{"formula": "CrI6LiRb2", "sg": "P-3m1, No. 164", "case": "(10-10) surface, 6.8-Å-thick slab", "xc": "DFT-r2SCAN", "E_vac − E_CBM [eV]": 4.12}
{"formula": "Cs2MgSnTe4", "sg": "I-42m, No. 121", "case": "(1 0 0) surface, 13.6-Å-thick slab", "xc": "DFT-r2SCAN", "E_vac − E_CBM [eV]": 3.82}
{"formula": "Ge5Si11", "sg": "Cm, No. 8", "case": "(1 1 2) surface, Ge2Si6-terminated, with Ge3Si5 beneath, from the bulk band edges", "xc": "DFT-HSE06", "E_vac − E_CBM [eV]": 4.21}
{"formula": "NaNd3GeS7", "sg": "P63", "case": "(11-20) surface, ending in half a plane of Na2Ge2S2 over 2 S, from the bulk band edges", "xc": "DFT-r2SCAN", "remark": "4f levels left out", "E_vac − E_CBM [eV]": 3.04}
{"formula": "GaAl3O6", "sg": "P-1", "case": "(001) surface, ending in Al2O4 over GaAl, from the bulk band edges", "xc": "DFT-HSE06", "E_vac − E_CBM [eV]": 2.04}
{"formula": "Pb2SeTe", "sg": "C2/m", "case": "(010) surface, 4.4 Å film", "xc": "DFT (LDA)", "E_vac − E_CBM [eV]": 3.75}
{"formula": "ErPtSb", "sg": "F-43m, No. 216", "case": "(3 1 1) surface, Er-terminated, with Sb beneath, from the bulk band edges", "xc": "DFT-r2SCAN", "remark": "4f levels left out", "E_vac − E_CBM [eV]": 2.52}
{"formula": "As2Cd2Sr", "sg": "P-3m1, No. 164", "case": "(10-11) surface, Cd-terminated, with As beneath, from the bulk band edges", "xc": "DFT-HSE06", "E_vac − E_CBM [eV]": 3.08}
{"formula": "CuOScSe", "sg": "P4/nmm, No. 129", "case": "(0 0 1) surface, terminated by a half-occupied layer of Cu, with Se beneath, from the bulk band edges", "xc": "DFT-r2SCAN", "E_vac − E_CBM [eV]": 3.61}
{"formula": "Bi3S6Sc", "sg": "R-3, No. 148", "case": "(14-50) surface, terminated by 3 S, with Bi2S beneath, from the bulk band edges", "xc": "DFT-HSE06", "E_vac − E_CBM [eV]": 3.58}
{"formula": "MgN2Sn", "sg": "I-42d, No. 122", "case": "(1 1 0) surface, 8.5-Å-thick slab", "xc": "MS1", "E_vac − E_CBM [eV]": 4.16}
{"formula": "Lu2Pt", "sg": "Pnma, No. 62", "case": "(0 1 0) surface, 4.6-Å-thick slab", "xc": "r2SCAN+SOC", "E_vac − E_CBM [eV]": 2.84}
{"formula": "Ba2Bi2O2Se3", "sg": "C2/m, No. 12", "case": "(0 1 0) surface, terminated by Se (out of Ba2Bi2O2Se3), with Ba2Bi2O2Se2 (out of Ba2Bi2O2Se3) and Ba2Bi2O2Se3 beneath, from the bulk band edges", "xc": "r2SCAN+rVV10", "E_vac − E_CBM [eV]": 3.54}
{"formula": "BiCuO2", "sg": "P21/m", "case": "(001) surface, ending in O over Bi, from the bulk band edges", "xc": "r2SCAN+rVV10", "E_vac − E_CBM [eV]": 3.48}
{"formula": "LuO3Y", "sg": "C2, No. 5", "case": "(1 1 0) surface, Lu3O3-terminated, with YO3 beneath, from the bulk band edges", "xc": "DFT-r2SCAN", "E_vac − E_CBM [eV]": 0.74}
{"formula": "Mg2InSbN4", "sg": "Pmn21", "case": "(010) surface, ending in Mg2N2 over InSbN, from the bulk band edges", "xc": "DFT-HSE06", "E_vac − E_CBM [eV]": 3.50}
{"formula": "SrCuBiSe3", "sg": "P21/m", "case": "(010) surface, 8.2 Å film", "xc": "DFT-r2SCAN", "E_vac − E_CBM [eV]": 3.34}
{"formula": "Ba3CaO6Ru", "sg": "R-3c, No. 167", "case": "(11-20) surface, terminated by 2 Ba, with 2 O beneath, from the bulk band edges", "xc": "DFT-r2SCAN", "remark": "The ionisation energy lies outside the usual range, so it may be wrong", "E_vac − E_CBM [eV]": 1.22}
{"formula": "Mg2HgZnS4", "sg": "I-42m", "case": "(110) surface, ending in HgZnS2 over S, from the bulk band edges", "xc": "DFT-r2SCAN", "E_vac − E_CBM [eV]": 4.52}
{"formula": "CuGd2RbSe4", "sg": "Cmcm, No. 63", "case": "(0 1 1) surface, Se-terminated, with Rb and Gd beneath, from the bulk band edges", "xc": "DFT-HSE06", "E_vac − E_CBM [eV]": 2.75}
{"formula": "wurtzite-stannite CdCu2GeS4", "sg": "Pmn2_1, No. 31", "case": "(1 1 0) surface, CdS-terminated, with CuS beneath, from the bulk band edges", "xc": "DFT-r2SCAN", "E_vac − E_CBM [eV]": 4.07}
{"formula": "novgorodovaite (Ca2(C2O4)Cl2·2H2O)", "case": "(0 2 1) surface, O2Cl-terminated, with C beneath, from the bulk band edges", "xc": "DFT-r2SCAN", "E_vac − E_CBM [eV]": 3.57}
{"formula": "Nd3Au3Bi4", "sg": "I-43d", "case": "(211) surface, ending in Au over Bi, from the bulk band edges", "xc": "r2SCAN+rVV10", "remark": "4f levels left out", "E_vac − E_CBM [eV]": 4.19}
{"formula": "1T-Cl2V", "case": "(0001) surface, Cl-terminated, with V beneath, from the bulk band edges", "xc": "r2SCAN+U+rVV10", "E_vac − E_CBM [eV]": 2.76}
{"formula": "I5InTl4", "case": "film, in (010) orientation,, ≈10 Å thick, In → Ag substitution at the outermost In sites", "xc": "DFT-PBEsol", "E_vac − E_CBM [eV]": 3.23}
{"formula": "Br3CdRb", "sg": "Pnma, No. 62", "case": "(1 0 0) surface, Br-terminated, with Rb beneath, from the bulk band edges", "xc": "DFT-HSE06", "E_vac − E_CBM [eV]": 3.27}
{"formula": "Al2BaO4", "sg": "P2_12_12_1, No. 19", "case": "(0 0 1) surface, Al2O3-terminated, with Al2O3 beneath, from the bulk band edges", "xc": "DFT-r2SCAN", "E_vac − E_CBM [eV]": 2.25}
{"formula": "MgO3Zr", "sg": "R-3, No. 148", "case": "(10-11) surface, 8.8-Å-thick slab", "xc": "HISS", "E_vac − E_CBM [eV]": 1.95}
{"formula": "F6SrZn2", "sg": "C2/m, No. 12", "case": "(1 1 0) surface, F-terminated, with F and Zn beneath, from the bulk band edges", "xc": "DFT-r2SCAN", "E_vac − E_CBM [eV]": 2.73}
{"formula": "rock salt PbPo", "case": "(1 0 0) surface, PbPo-terminated, with PbPo beneath, from the bulk band edges", "xc": "DFT-HSE06", "E_vac − E_CBM [eV]": 4.15}
{"formula": "Ca2O6ScW", "sg": "P2_1/c, No. 14", "case": "(0 0 1) surface, terminated by 2 O, with ScW beneath, from the bulk band edges", "xc": "DFT-HSE06", "E_vac − E_CBM [eV]": 2.60}
{"formula": "Cs2Mn(SO4)2·6H2O", "sg": "P2_1/c, No. 14", "case": "(1 0 -2) surface, H-terminated, with H and H beneath, from the bulk band edges", "xc": "r2SCAN+U", "E_vac − E_CBM [eV]": 0.81}